DFT results

crystal  space group  theory  result
Ti4Cr2Ba2O13  C2/m  r²SCAN  cell volume 525.8 Å³; number of formula units Z 2
Sc2AsI2  P-3m1  r2SCAN+rVV10  volume of the unit cell (Z = 1) 138.4 Å³
AlInCaS4  I-4  r²SCAN  unit-cell volume (14 atoms) 333.6 Å³
Sr16Bi2Zr3Ti11O48  P1  r2SCANh  volume of the conventional unit cell 1021 Å³; number of formula units Z 1; volume per atom 12.76 Å³
PdPtFe2  Cmmm  EAM (force field)  unit cell volume (Z = 2) 103.8 Å³; volume per atom 12.98 Å³
hafnium germanate  Pc  PBEsol  conventional cell volume (12 atoms) 124.2 Å³
Gd2Mn3Cu9P7  P-6  r²SCAN  cell volume (Z = 1) 298.8 Å³
MoTiN2  P-3m1  PET-OMat-S (machine-learned potential)  unit-cell volume (Z = 1) 39.67 Å³